{"compound": "In2GaAlN4", "space_group": "Amm2, no. 38", "method": "PET-OMat-S (machine-learned potential)", "unit cell volume [Å³]": 215.4, "number of atoms in the cell": 16}
{"compound": "Ni2AlSi3", "space_group": "P-4m2, no. 115", "method": "r2SCAN", "unit cell volume [Å³]": 79.44, "number of atoms in the cell": 6, "volume per atom [Å³]": 13.24}
{"compound": "KB6", "space_group": "Pm-3m", "method": "r2SCAN", "unit cell volume [Å³]": 74.83, "number of formula units Z": 1}
{"compound": "SiGe", "space_group": "P3m1, no. 156", "method": "PET-MAD-S 1.6 (machine-learned potential)", "unit cell volume (6 atoms) [Å³]": 128.6}
{"compound": "Sr2FeIrO6", "space_group": "C2/m, no. 12", "method": "r2SCAN", "unit cell volume (40 atoms) [Å³]": 500.8}
{"compound": "Mg3BiN", "space_group": "P63/mmc, no. 194", "method": "r2SCAN", "unit cell volume [Å³]": 354.4, "number of formula units Z": 4}
{"compound": "CoNi4Au3", "space_group": "Cmmm, no. 65", "method": "PET-OMat-S (machine-learned potential)", "unit cell volume (Z = 2) [Å³]": 215.9, "volume per atom [Å³]": 13.49}
{"compound": "Ti3InO", "space_group": "Cmcm, no. 63", "method": "r2SCAN", "unit cell volume (Z = 4) [Å³]": 298.7}
{"compound": "BiSbTe3", "space_group": "Cm", "method": "PBE+D3(BJ)", "unit cell volume (Z = 4) [Å³]": 634.7, "volume per atom [Å³]": 31.73}
{"compound": "Co2Cu2Al", "space_group": "I4/mmm, no. 139", "method": "EAM (force field)", "unit cell volume (Z = 2) [Å³]": 124.2, "volume per atom [Å³]": 12.42}
{"compound": "KI2", "space_group": "P-1, no. 2", "method": "PET-OMAD-S (machine-learned potential)", "unit cell volume (Z = 2) [Å³]": 275.1}
{"compound": "Zn8S3Se5", "space_group": "R3m, no. 160", "method": "Stillinger-Weber (force field)", "unit cell volume (hexagonal axes, 48 atoms) [Å³]": 1041}
{"compound": "BaMg2Sb2", "space_group": "P-3m1, no. 164", "method": "r2SCAN+rVV10", "unit cell volume (5 atoms) [Å³]": 160.7}
{"compound": "BiSbOS2", "space_group": "Ima2, no. 46", "method": "SevenNet-0 (machine-learned potential)", "unit cell volume (20 atoms) [Å³]": 451.8}
{"compound": "TiNbFe4", "space_group": "P-3m1, no. 164", "method": "PBEsol", "remark": "doubtful", "unit cell volume [Å³]": 145.2, "number of formula units Z": 2}
{"compound": "Sc2InGaO6", "space_group": "R3, no. 146", "method": "MACE-MPA-0 (machine-learned potential)", "unit cell volume (hexagonal axes) [Å³]": 353.2, "number of formula units Z": 3}
{"compound": "AgCuFeCrO4", "space_group": "P2/m, no. 10", "method": "r2SCAN+U", "unit cell volume (Z = 1) [Å³]": 93.52}
{"compound": "Sr2Cu2Ga", "space_group": "C2/c, no. 15", "method": "r2SCAN", "unit cell volume (20 atoms) [Å³]": 482.6, "volume per atom [Å³]": 24.13}
{"compound": "Pt4S3Se5", "space_group": "P3m1, no. 156", "method": "HSE06+D3(BJ)", "remark": "doubtful: it relaxed to a cell whose proportions differ from the given one's by over 8%", "unit cell volume (12 atoms) [Å³]": 218.4}
{"compound": "CaNiRh2B2", "space_group": "Cmmm, no. 65", "method": "r2SCAN", "unit cell volume [Å³]": 147.4, "number of atoms in the cell": 12}
{"compound": "GaP", "method": "PET-MAD-S 1.6 (machine-learned potential)", "unit cell volume [Å³]": 161.8, "number of formula units Z": 4, "volume per atom [Å³]": 20.22}
{"compound": "LaCu2", "space_group": "P6/mmm, no. 191", "method": "LDA", "unit cell volume (3 atoms) [Å³]": 58.45, "volume per atom [Å³]": 19.48}
{"compound": "LiGaS2", "space_group": "I-42d", "method": "WC", "unit cell volume [Å³]": 321.5, "number of atoms in the cell": 16, "volume per atom [Å³]": 20.09}
{"compound": "V2Pd9Ga", "space_group": "P4/mmm, no. 123", "method": "r2SCAN", "unit cell volume [Å³]": 174.8, "number of formula units Z": 1}
{"compound": "Y2PdAs2", "space_group": "P63mc, no. 186", "method": "r2SCAN", "unit cell volume (10 atoms) [Å³]": 220.3}
{"compound": "alpha-CdP2", "method": "HSEsol", "unit cell volume (Z = 4) [Å³]": 272.9}
{"compound": "Mg4ScAg5", "space_group": "P4/mmm, no. 123", "method": "TM", "unit cell volume [Å³]": 180.7, "number of atoms in the cell": 10}
{"compound": "HfZrWMo3", "space_group": "R3m, no. 160", "method": "PET-OMat-S (machine-learned potential)", "unit cell volume (hexagonal axes) [Å³]": 329.5, "number of atoms in the cell": 18}
{"compound": "calcite-type GaBO3", "space_group": "R-3c, no. 167", "method": "vdW-DF3-opt2", "unit cell volume (hexagonal axes) [Å³]": 261.6, "number of formula units Z": 6}
{"compound": "Hf3Co", "space_group": "Cmcm, no. 63", "method": "PBEsol", "unit cell volume [Å³]": 295.7, "number of formula units Z": 4}
{"compound": "D023 ZrAl3", "method": "PBE", "unit cell volume (16 atoms) [Å³]": 279.0}
{"compound": "Ge4SSe2Te", "space_group": "Pm, no. 6", "method": "rVV10", "unit cell volume [Å³]": 206.2, "number of formula units Z": 1}